Computed values

| compound | symmetry | method | result |
|---|---|---|---|
| Ir₅Ni | No. 123 | hybrid DFT (HSE06) | unit cell volume (Z = 1) 80.47 Å³ |
| TiNiP | No. 62 | OFR2 | unit cell volume (12 atoms) 146.6 Å³; volume per atom 12.22 Å³ |
| tetragonal barium dicarbide | No. 139 | PET-OMat (a learned potential that was trained on PBE), at its own relaxed structure and not DFT's | cell volume (6 atoms) 140.7 Å³ |
| V₃TaRu₂ | No. 123 | SG4 | unit-cell volume 83.24 Å³; number of atoms in the cell 6; volume per atom 13.87 Å³ |